Computed values

CuZn2GaTe4 [I-42m] by r2SCAN+rVV10 → E_hull 5 meV atom⁻¹, crystal binding energy relative to isolated atoms 2.99 eV atom⁻¹, D_calc 5.85 g/cm^3, formation energy with SOC -0.413 eV atom⁻¹
TlCoIrCl6 [C2] by r2SCAN+U+rVV10 → E_hull 38 meV atom⁻¹, D_calc 4.71 g/cm^3, formation energy with SOC -0.874 eV atom⁻¹
Cs3HoSc2Te6 [C2/m] by r2SCAN+rVV10 (remark: 4f levels left out) → E_hull 6 meV atom⁻¹, D_calc 5.39 g/cm^3, formation energy with SOC -1.524 eV atom⁻¹
Mg30ZnMnO32 [P4/mmm] by r2SCAN+U → E_hull 7 meV atom⁻¹, D_calc 3.77 g/cm^3